{"compound": "RuOF2", "space_group": "P21/c", "method": "DFT (r2SCAN)", "elastic constant (C11) [GPa]": 100, "elastic constant (C12) [GPa]": 30.7, "elastic constant (C13) [GPa]": 49.7, "elastic constant (C22) [GPa]": 64.9, "elastic constant (C23) [GPa]": 49.2, "elastic constant (C33) [GPa]": 135}
{"compound": "monoclinic Ga2SbOCl7", "space_group": "P21/m, monoclinic", "method": "r²SCAN+rVV10", "elastic constant (C44) [GPa]": 6.7, "elastic constant (C55) [GPa]": 6.8, "elastic constant (C66) [GPa]": 7.7, "elastic constant (C15) [GPa]": 0.0, "elastic constant (C25) [GPa]": -2.4, "elastic constant (C35) [GPa]": -5.1}
{"compound": "LiGaI3", "space_group": "P21/m", "method": "r²SCAN+rVV10", "elastic constant (C44) [GPa]": 9.8, "elastic constant (C55) [GPa]": 7.9, "elastic constant (C66) [GPa]": 9.9, "elastic constant (C15) [GPa]": -0.3, "elastic constant (C25) [GPa]": 0.9, "elastic constant (C35) [GPa]": 1.6}
{"compound": "monoclinic FeCoP4O12", "space_group": "C2/c, monoclinic", "method": "r²SCAN+U", "elastic constant (C11) [GPa]": 82.7, "elastic constant (C12) [GPa]": 40.2, "elastic constant (C13) [GPa]": 41.7, "elastic constant (C22) [GPa]": 142, "elastic constant (C23) [GPa]": 65.7, "elastic constant (C33) [GPa]": 102}
{"compound": "MnTi3Sn2(PO4)6", "space_group": "R3", "method": "r²SCAN+U", "elastic constant (C11) [GPa]": 95.6, "elastic constant (C12) [GPa]": 4.4, "elastic constant (C13) [GPa]": 37.3, "elastic constant (C33) [GPa]": 120, "elastic constant (C44) [GPa]": 43.6, "elastic constant (C14) [GPa]": -3.2}
{"compound": "tetragonal SnHgRb2Se4", "space_group": "I-42m, tetragonal", "method": "r²SCAN+rVV10", "elastic constant (C11) [GPa]": 42.5, "elastic constant (C12) [GPa]": 12.8, "elastic constant (C13) [GPa]": 11.2, "elastic constant (C33) [GPa]": 68.0, "elastic constant (C44) [GPa]": 11.6, "elastic constant (C66) [GPa]": 10.6}
{"compound": "Pt3Sn2Bi", "space_group": "Cmcm", "method": "DFT (r2SCAN)", "elastic constant (C11) [GPa]": 172, "elastic constant (C12) [GPa]": 120, "elastic constant (C13) [GPa]": 89.2, "elastic constant (C22) [GPa]": 172, "elastic constant (C23) [GPa]": 90.7, "elastic constant (C33) [GPa]": 255}
{"compound": "Bi3Mg2Sb3O14", "space_group": "R-3m", "method": "DFT (r2SCAN)", "elastic constant (C11) [GPa]": 275, "elastic constant (C12) [GPa]": 101, "elastic constant (C13) [GPa]": 113, "elastic constant (C33) [GPa]": 280, "elastic constant (C44) [GPa]": 92.6, "elastic constant (C14) [GPa]": 1.6}